r²SCAN+rVV10 gives a-Se79As21 (remark: a learned potential made the glass) a harmonic c_V at 500 K of 0.314 kJ/(kg K) and a harmonic c_V at 600 K of 0.315 kJ/(kg K).
r²SCAN+rVV10 gives amorphous C90H10 at 2.588 g/cm³ (remark: a learned potential made the glass) a harmonic c_V at 100 K of 0.0975 kJ/(kg K), a harmonic c_V at 150 K of 0.232 kJ/(kg K), a harmonic c_V at 200 K of 0.395 kJ/(kg K), a harmonic c_V at 250 K of 0.568 kJ/(kg K), a harmonic c_V at 300 K of 0.740 kJ/(kg K) and a harmonic c_V at 400 K of 1.05 kJ/(kg K).
r²SCAN predicts that amorphous W76Al18Nb6 (remark: a learned potential made the glass; some cells are partly ordered) has a harmonic c_V at 100 K of 0.107 kJ/(kg K), a harmonic c_V at 150 K of 0.132 kJ/(kg K), a harmonic c_V at 200 K of 0.145 kJ/(kg K), a harmonic c_V at 250 K of 0.152 kJ/(kg K), a harmonic c_V at 300 K of 0.156 kJ/(kg K) and a harmonic c_V at 400 K of 0.160 kJ/(kg K).
r²SCAN+rVV10 predicts that a-TiO2-Nb2O5 (molar ratio 83:17) (remark: a learned potential made the glass) has a harmonic c_V at 500 K of 0.722 kJ/(kg K) and a harmonic c_V at 600 K of 0.750 kJ/(kg K).
r²SCAN+rVV10 gives a-SiO2-Al2O3-Li2O (molar ratio 74.2:20.8:5) (remark: a learned potential made the glass; the cells have voids) a harmonic c_V at 100 K of 0.268 kJ/(kg K), a harmonic c_V at 150 K of 0.432 kJ/(kg K), a harmonic c_V at 200 K of 0.570 kJ/(kg K), a harmonic c_V at 250 K of 0.684 kJ/(kg K), a harmonic c_V at 300 K of 0.779 kJ/(kg K) and a harmonic c_V at 400 K of 0.920 kJ/(kg K).
r²SCAN+rVV10 gives a-La2O3-Nb2O5 (molar ratio 52:48) (remark: a learned potential made the glass) a harmonic c_V at 500 K of 0.452 kJ/(kg K) and a harmonic c_V at 600 K of 0.466 kJ/(kg K).
r²SCAN+rVV10 gives a-ZnO-SiO2-Ga2O3 (molar ratio 70.2:23.4:6.4) (remark: a learned potential made the glass) a harmonic c_V at 100 K of 0.242 kJ/(kg K), a harmonic c_V at 150 K of 0.346 kJ/(kg K), a harmonic c_V at 200 K of 0.426 kJ/(kg K), a harmonic c_V at 250 K of 0.487 kJ/(kg K), a harmonic c_V at 300 K of 0.534 kJ/(kg K) and a harmonic c_V at 400 K of 0.597 kJ/(kg K).
r²SCAN+rVV10 gives a-As44Se33Ge16P7 (remark: a learned potential made the glass) a harmonic c_V at 500 K of 0.334 kJ/(kg K) and a harmonic c_V at 600 K of 0.337 kJ/(kg K).
r²SCAN+rVV10 predicts that a-ZrO2-TiO2-WO3 (molar ratio 50:33:17) (remark: a learned potential made the glass) has a harmonic c_V at 500 K of 0.547 kJ/(kg K) and a harmonic c_V at 600 K of 0.567 kJ/(kg K).
r²SCAN gives Mo77Si23 amorphous alloy (remark: a learned potential made the glass) a harmonic c_V at 500 K of 0.300 kJ/(kg K) and a harmonic c_V at 600 K of 0.303 kJ/(kg K).
r²SCAN gives Co63Ni23Nb14 amorphous alloy (remark: a learned potential made the glass) a harmonic c_V at 100 K of 0.224 kJ/(kg K), a harmonic c_V at 150 K of 0.297 kJ/(kg K), a harmonic c_V at 200 K of 0.333 kJ/(kg K), a harmonic c_V at 250 K of 0.352 kJ/(kg K), a harmonic c_V at 300 K of 0.363 kJ/(kg K) and a harmonic c_V at 400 K of 0.375 kJ/(kg K).
r²SCAN+rVV10 predicts that amorphous Ta80Ti20 oxide (remark: a learned potential made the glass) has a harmonic c_V at 100 K of 0.137 kJ/(kg K), a harmonic c_V at 150 K of 0.203 kJ/(kg K), a harmonic c_V at 200 K of 0.254 kJ/(kg K), a harmonic c_V at 250 K of 0.294 kJ/(kg K), a harmonic c_V at 300 K of 0.323 kJ/(kg K) and a harmonic c_V at 400 K of 0.363 kJ/(kg K).